DFT results

ScMg3Ir8 (P3m1) was studied in DFT (r2SCAN), where its colour CIELAB (L*) equals 84, its colour CIELAB (a*) equals -3, its colour CIELAB (b*) equals 4 and its colour CIELAB (C*) equals 5.